| Crystal | Symmetry | Theory | Result | experimental value |
|---|---|---|---|---|
| hafnium platinum carbide Hf3PtC | #123 | r2SCAN | density 14.71 g/cm³; crystal binding energy relative to isolated atoms 7.29 eV/atom; D(EF) 0.56 per eV per atom | - |
| GdO(OH) (gadolinium oxyhydroxide) | #62 | r2SCAN | density 7.76 g/cm³; energy relative to competing phases 102 meV per atom; crystal binding energy relative to isolated atoms 5.69 eV/atom | - |
| LuInS2 | R-3m | r2SCAN+rVV10 | density 6.09 g/cm³; energy relative to competing phases 51 meV per atom; crystal binding energy relative to isolated atoms 4.93 eV/atom | - |
| alpha-lithium hexahydroaluminate | - | r2SCAN | density 1.03 g/cm³; energy relative to competing phases -22 meV per atom; crystal binding energy relative to isolated atoms 2.57 eV/atom | density = 1.02 g/cm³ |
| La2O2S (lanthanum oxysulfide) | #58 | r2SCAN | density 5.71 g/cm³; crystal binding energy relative to isolated atoms 6.68 eV/atom | La2O2S (hexagonal, P-3m1): density = 5.81 g/cm³ |
| Lu(OH)2Br | P21/m | r2SCAN+D4 | density 6.54 g/cm³; energy relative to competing phases -28 meV per atom | - |
| Sr2AsF | R-3m | r2SCAN | density 4.33 g/cm³; energy relative to competing phases 216 meV per atom; crystal binding energy relative to isolated atoms 4.05 eV/atom | - |
| Li4Mn3O8 | F222 | r2SCAN+U | density 4.12 g/cm³ | - |
| B2 PdCu | - | PBE | density 10.30 g/cm³; energy relative to competing phases -24 meV per atom; crystal binding energy relative to isolated atoms 3.73 eV/atom; D(EF) 0.69 per eV per atom | - |
| PrYO2Te | #129 | r2SCAN | density 6.29 g/cm³; energy relative to competing phases 12 meV per atom | - |
| PbS (lead sulphide) | #11 | r2SCAN | density 4.21 g/cm³; energy relative to competing phases 106 meV per atom; crystal binding energy relative to isolated atoms 3.45 eV/atom | PbS (Fm-3m): cohesive energy = 574.2 kJ/mol (298.15 K, atomisation enthalpy at 298 K); PbS (cubic, Fm-3m): density = 7.5 g/cm³ |
| Sn3SeS2 | #62 | r2SCAN | density 5.21 g/cm³; energy relative to competing phases 3 meV per atom; crystal binding energy relative to isolated atoms 3.51 eV/atom | - |